r²SCAN gives intermetallic YFeIr (space group Imma, #74) a formation energy per atom of -0.59 eV atom⁻¹.
r²SCAN predicts that intermetallic Y3Au3Al8 (space group C2/m, #12) has an ε′(633 nm) of 0.27 and an imaginary part of the relative permittivity at 633 nm of 24.
r²SCAN gives Li2UO4 (lithium uranium oxide) (space group Pnma, #62) a ratio of bulk to shear moduli (K/G) of 1.85, a compressional wave velocity of 4.64 km s⁻¹, a shear wave velocity of 2.60 km s⁻¹, a mean sound velocity vm of 2.89 km s⁻¹, a Debye temperature TD of 380 K and a κph,min of 1.1 W m⁻¹ K⁻¹.
HSE predicts that LiAlSiTeSe3 (space group P1, #1) has a calculated VBM–CBM gap of 2.95 eV.